[r2SCAN meta-GGA] Y2ZrIr3 in P-3m1: unit cell volume (Z = 1) = 115.6 Å³, volume per atom = 19.26 Å³
[DFT (PBEsol)] AlInGa2Zn2O8 in Pm: conventional cell volume (14 atoms) = 153.5 Å³
[SevenNet-l3i5 (machine-learned potential)] Pb4SnSe5 in I4/mmm: unit cell volume = 593.5 Å³, number of formula units Z = 2
[r2SCAN meta-GGA] Hf4CN in Imma: unit cell volume (Z = 4) = 380.6 Å³, volume per atom = 15.86 Å³
[PET-MAD-S 1.6 (machine-learned potential)] Fr2SbAs2 in C2/m: unit-cell volume (Z = 4) = 944.2 Å³, volume per atom = 47.21 Å³
[DFT (PBEsol)] LaGa6 in P4/nbm: conventional cell volume = 273.6 Å³, number of atoms in the cell = 14
[DFT (PBE)] Ta3Mn2B in P4132: volume of the conventional unit cell = 355.4 Å³, number of atoms in the cell = 24
[r2SCAN meta-GGA] hexagonal perovskite RbMgH3 in P63/mmc: unit cell volume (30 atoms) = 428.1 Å³
[DFT (PBE)] V3AsN in Cmcm: cell volume V (20 atoms) = 240.0 Å³, volume per atom = 12.00 Å³
[r2SCAN+rVV10] Rb2LiPS4 in P42/nnm: conventional cell volume (16 atoms) = 389.1 Å³
[r2SCAN+rVV10] Tl4AlBr3Cl4 in P63: unit cell volume (Z = 2) = 758.9 Å³
[rev-vdW-DF2] Sc3N2 in R-3m: volume of the unit cell (hexagonal axes) = 211.3 Å³, number of atoms in the cell = 15, volume per atom = 14.09 Å³
[PBE+D4] HgCd2S2Se in P3m1: volume of the unit cell = 161.3 Å³, number of formula units Z = 1
[WC] Mo3Ag in Pm-3m: unit cell volume (4 atoms) = 62.19 Å³
[rev-vdW-DF2] Sb2STe2 in P2/m: cell volume (10 atoms) = 302.6 Å³
[r2SCAN meta-GGA] SbAsBi6 in R3m: unit cell volume (hexagonal axes, 24 atoms) = 835.8 Å³
[AM05] cubic perovskite SrTaO3: volume of the unit cell (5 atoms) = 65.19 Å³, volume per atom = 13.04 Å³
[MACE-MPA-0 (machine-learned potential)] YAlO3 in R-3c: unit-cell volume (hexagonal axes, 30 atoms) = 311.3 Å³
[r2SCAN meta-GGA] Hf2MnNi in Immm: unit cell volume = 124.7 Å³, number of formula units Z = 2
[r2SCAN+rVV10] B2 lanthanum monotelluride: volume of the conventional unit cell (Z = 1) = 60.98 Å³
[CHGNet 0.3.0 (machine-learned potential)] chalcopyrite silver indium disulfide in I-42d: unit cell volume = 404.2 Å³, number of atoms in the cell = 16
[DFT-LDA] Sr3Ga2Se6 in I4/mmm: unit cell volume = 572.5 Å³, number of atoms in the cell = 22
[r2SCAN meta-GGA] hcp yttrium: unit cell volume = 66.89 Å³, number of atoms in the cell = 2
[BEEF-vdW] Zr4C3N in Pm-3m: unit cell volume (Z = 1) = 102.9 Å³
[r2SCAN meta-GGA] zinc monoxide (ZnO) in F-43m: unit cell volume = 94.86 Å³, number of atoms in the cell = 8
[DFT (PBEsol)] Sn2GeSi2 in R-3m: unit-cell volume (hexagonal axes) = 777.1 Å³, number of formula units Z = 6
[r2SCAN+rVV10] RbMnBi in P4/nmm: conventional cell volume = 197.8 Å³, number of atoms in the cell = 6
[rVV10] SO4 in C2/c (remark: doubtful): volume of the conventional unit cell = 282.2 Å³, number of formula units Z = 4, volume per atom = 14.11 Å³
[r2SCAN meta-GGA] Mg3Be2Se2Te3 in Imm2: unit cell volume = 524.6 Å³, number of formula units Z = 2
[r2SCAN-L] Ta2NbRh in P4/mmm: unit-cell volume = 67.76 Å³, number of formula units Z = 1
[r2SCAN meta-GGA] La2NiO4 in Fmmm: unit cell volume = 374.7 Å³, number of atoms in the cell = 28
[DFT (PBE)] Ta3Ru5B2 in P4/mbm (remark: doubtful: the k-mesh, or the interpolation on it, may be too coarse): volume of the conventional unit cell (Z = 2) = 268.5 Å³